Calculated properties

compound, space group, functional, volume per atom [Å3/atom]
Ni3PdIn2, P-6m2, optB86b-vdW, 16.2